DFT results

Crystal; Symmetry; System; Method; Remark; Result
Mg2SnSiAs4; I-4; substitutional Li on the Mg site, site 2c at 0 0.5 0.25; r²SCAN+rVV10 with HSE06 band edges; -; "unpaired electrons (charge 0) 1; unpaired electrons (charge -1) 0.00"
Bi2Al4O9; Pbam; Pb on Bi's site; r²SCAN with HSE06 band edges; -; "unpaired electrons (charge +1) 0.00; unpaired electrons (charge 0) 1; unpaired electrons (charge -1) 0.00"
monoclinic ZrO2; P2_1/c; interstitial Co atom; r²SCAN with HSE06 band edges; -; "unpaired electrons (charge +4) 3; unpaired electrons (charge +3) 2; unpaired electrons (charge +2) 1; unpaired electrons (charge 0) 1; unpaired electrons (charge -1) 0.00"
BaHfF6; Cmme; substitutional La on the Ba site; r²SCAN with HSE06 band edges; further charges may be stable; "unpaired electrons (charge +1) 0.00; unpaired electrons (charge 0) 1"
Mg2HfO4; C2/m; substitutional Cl on the O site, site 4i at 0.45 0 0.21; r²SCAN with HSE06 band edges; further charges may be stable; "unpaired electrons (charge +1) 0.00; unpaired electrons (charge 0) 1"
Ca3WO6; R-3; Ca antisite on the W site, site 3b at 0 0 0.5; r²SCAN with HSE06 band edges; further charges may be stable; "unpaired electrons (charge 0) 0.00; unpaired electrons (charge -2) 2; unpaired electrons (charge -3) 1; unpaired electrons (charge -4) 0.00"
zircon-type YVO4; -; substitutional F on the O site; r²SCAN with HSE06 band edges; further charges may be stable; "unpaired electrons (charge +1) 0.00; unpaired electrons (charge 0) 1"
Sr2Bi2O5; P2_1/m; substitutional Ce on the Bi site, site 2e at 0.62 0.25 0.04; r²SCAN with HSE06 band edges; further charges may be stable; "unpaired electrons (charge +1) 0.00; unpaired electrons (charge 0) 1"
Ca2ZrTiSi2O10; P-1; substitutional Al on the Si site; r²SCAN with HSE06 band edges; -; "unpaired electrons (charge +2) 1; unpaired electrons (charge +1) 0.00; unpaired electrons (charge 0) 1; unpaired electrons (charge -1) 0.00"
α-HfW2O8; -; interstitial H atom; r²SCAN with HSE06 band edges; -; "unpaired electrons (charge +1) 0.00; unpaired electrons (charge 0) 1; unpaired electrons (charge -1) 0.00"
wurtz-stannite Cu2CdSiSe4; -; Cu antisite on the Si site; r²SCAN with HSE06 band edges; -; "unpaired electrons (charge 0) 1; unpaired electrons (charge -1) 2; unpaired electrons (charge -2) 1"
MgAs4; P41212; Sn on As's site, site 8b at 0.07 0.68 0.8; r²SCAN with HSE06 band edges; -; "unpaired electrons (charge 0) 1; unpaired electrons (charge -1) 0.00"
yttrium aluminum garnet (Y3Al5O12); -; missing Al atom, site 24d at 0.38 0 0.25; r²SCAN with HSE06 band edges; -; "unpaired electrons (charge -2) 1; unpaired electrons (charge -3) 0.00"
KPt2S3; R-3m; Br on S's site; r²SCAN with HSE06 band edges; -; "unpaired electrons (charge +1) 0.00; unpaired electrons (charge 0) 1; unpaired electrons (charge -1) 0.00"
MoN2; P6_3/mmc; substitutional O on the N site; r²SCAN with HSE06 band edges; -; "unpaired electrons (charge +1) 0.00; unpaired electrons (charge 0) 1; unpaired electrons (charge -1) 0.00"
TiSn7O16; Immm; Sn vacancy, site 4i at 0 0 0.25; r²SCAN with HSE06 band edges; -; "unpaired electrons (charge +4) 2; unpaired electrons (charge +3) 1; unpaired electrons (charge +2) 0.00; unpaired electrons (charge +1) 1; unpaired electrons (charge 0) 0.00; unpaired electrons (charge -3) 1"